First-principles data

When ZrBrCl₂ [Amm2, No. 38] is calculated with r²SCAN+rVV10, the magnitude of e²qQ/h at the Br site is 64.6 MHz and the highest ν_NQR(Br) is 35.6 MHz.